Computed values

| formula | space group | theory | nearest neighbours (Li–Te) [Å] | nearest neighbours (Sc–Te) [Å] | nearest neighbours (Sr–Te) [Å] |
|---|---|---|---|---|---|
| monoclinic LiSrScTe3 | P21/m | r²SCAN+rVV10 | 2.69 | 2.92 | 3.32 |